Calculated properties

SevenNet-l3i5 (machine-learned potential) gives ordered In0.4Ga0.6Sb [C2] a unit cell volume of 646.0 Å³, a number of atoms in the cell of 20 and a volume per atom of 32.30 Å³. PBEsol gives the Nb-Zr-V-Cr compound Nb6Zr2VCr3 [Cmmm] a unit cell volume of 388.7 Å³ and a number of atoms in the cell of 24. TPSSh gives CsKH2I4 [I422] a unit cell volume of 669.0 Å³ and a number of formula units Z of 2. r²SCAN+rVV10 predicts that B2 NiAl [Pm-3m] has a unit cell volume of 23.32 Å³ and a number of formula units Z of 1. r²SCAN+rVV10 gives strontium silicide (SrSi2) [P-3m1] a unit cell volume (Z = 1) of 69.72 Å³. vdW-DF3-opt2 gives PbSb4Te7 [P-3m1] a unit cell volume of 393.4 Å³, a number of formula units Z of 1 and a volume per atom of 32.78 Å³. r2SCAN gives Ni2ZnAl [Fm-3m] a unit cell volume (Z = 4) of 186.4 Å³. PBE gives ordered W0.5Mo0.5N [I4mm] a unit cell volume (8 atoms) of 96.65 Å³. PET-OMat-S (machine-learned potential) predicts that Ga3N2As [Imm2] has a unit cell volume of 180.0 Å³ and a number of atoms in the cell of 12. r²SCAN+rVV10 predicts that C2H9GeNO [Pnma] has a unit cell volume (56 atoms) of 519.7 Å³. r2SCAN gives Na3LaBi2 [P-3m1] a unit cell volume (Z = 1) of 178.9 Å³. r2SCAN predicts that Os3As2S4 [P2_1/c] has a unit cell volume of 286.7 Å³ and a number of atoms in the cell of 18. r2SCAN gives Nd2NiAl4Ge2 [I4/mmm] a unit cell volume (Z = 2) of 347.2 Å³. LDA predicts that the Hf-Ga compound HfGa2 [P6/mmm] (remark: doubtful: it relaxed to a cell whose proportions differ from the given one's by over 8%) has a unit cell volume of 49.16 Å³ and a number of atoms in the cell of 3. r2SCAN gives Al [Fm-3m] a unit cell volume of 63.19 Å³, a number of atoms in the cell of 4 and a volume per atom of 15.80 Å³. WC predicts that Rb2GeCl4 [C2/m] has a unit cell volume of 406.3 Å³ and a number of formula units Z of 2.